Simulation summary

Mn5Si2 (P4_12_12)
functional: r2SCAN
Cv (T = 50 K): 25.2 J/(mol K)
Cv (T = 100 K): 82.6 J/(mol K)
Cv (T = 200 K): 138.6 J/(mol K)
Cv (T = 298 K): 156.1 J/(mol K)
Cv (T = 600 K): 170.1 J/(mol K)
Cv (T = 1000 K): 172.9 J/(mol K)

Mg2SnVO6 (P1)
functional: r2SCAN+U
Cv (T = 50 K): 13 J/(mol K)
Cv (T = 100 K): 55 J/(mol K)
Cv (T = 200 K): 139 J/(mol K)
Cv (T = 298 K): 184 J/(mol K)
Cv (T = 600 K): 230 J/(mol K)
Cv (T = 1000 K): 242 J/(mol K)

HgCd2Te2Se (Cmc2_1)
functional: r2SCAN+rVV10
Cv (T = 50 K): 80.4 J/(mol K)
Cv (T = 100 K): 121.8 J/(mol K)
Cv (T = 200 K): 141.6 J/(mol K)
Cv (T = 298 K): 145.8 J/(mol K)
Cv (T = 600 K): 148.8 J/(mol K)
Cv (T = 1000 K): 149.4 J/(mol K)

L12 TiRh3
functional: r2SCAN
Cv (T = 50 K): 20.8 J/(mol K)
Cv (T = 100 K): 60.8 J/(mol K)
Cv (T = 200 K): 87.2 J/(mol K)
Cv (T = 298 K): 94.0 J/(mol K)
Cv (T = 600 K): 98.4 J/(mol K)
Cv (T = 1000 K): 99.2 J/(mol K)

Sr2CaMgSe4 (P2/m)
functional: r2SCAN+rVV10
Cv (T = 50 K): 72.0 J/(mol K)
Cv (T = 100 K): 144.8 J/(mol K)
Cv (T = 200 K): 183.2 J/(mol K)
Cv (T = 298 K): 192.0 J/(mol K)
Cv (T = 600 K): 197.6 J/(mol K)
Cv (T = 1000 K): 199.2 J/(mol K)

calcioaravaipaite (Ca2PbAlF9)
functional: r2SCAN+rVV10
Cv (T = 50 K): 51 J/(mol K)
Cv (T = 100 K): 127 J/(mol K)
Cv (T = 200 K): 228 J/(mol K)
Cv (T = 298 K): 272 J/(mol K)
Cv (T = 600 K): 309 J/(mol K)
Cv (T = 1000 K): 318 J/(mol K)

V2O3F (Amm2)
functional: r2SCAN+U
Cv (T = 50 K): 7.8 J/(mol K)
Cv (T = 100 K): 35.4 J/(mol K)
Cv (T = 200 K): 85.8 J/(mol K)
Cv (T = 298 K): 112.8 J/(mol K)
Cv (T = 600 K): 138.6 J/(mol K)
Cv (T = 1000 K): 145.2 J/(mol K)

ZnFeF4 (Cmmm)
functional: r2SCAN+U
Cv (T = 50 K): 23.4 J/(mol K)
Cv (T = 100 K): 64.8 J/(mol K)
Cv (T = 200 K): 111.6 J/(mol K)
Cv (T = 298 K): 129.6 J/(mol K)
Cv (T = 600 K): 144.0 J/(mol K)
Cv (T = 1000 K): 147.6 J/(mol K)